DFT results

* ScPt2Ga [#194]: PET-OMat-S (machine-learned potential) cell volume V 140.1 Å³, number of atoms in the cell 8